Compound  Space group  Method  Formation energy [eV per atom]
Ag$_{3}$Ba  Pnma  DFT-r2SCAN  -0.20